Simulation summary

At the HSE06+D3 level, GaSeCl (#156) shows an E_f of -0.99 eV atom⁻¹.
According to r2SCAN, B2 MgAg (Pm-3m) has a density of electronic states g(E) within roughly 0.2 eV on either side of the Fermi level of 0.269 states/eV per atom, an avg. Fermi velocity v_F of 13.26 10⁵ m/s, an unscreened plasma energy averaged over polarisation directions of 8.615 eV and a (ρλ)_avg over directions of 9.291 10⁻¹⁶ Ω m².
At the r2SCAN level, ThN2 (Immm) shows a mean atomic volume of 14.7 A^3/atom.
According to r2SCAN, Co8S9Cl60 (P3) has an E_f of -0.50 eV atom⁻¹.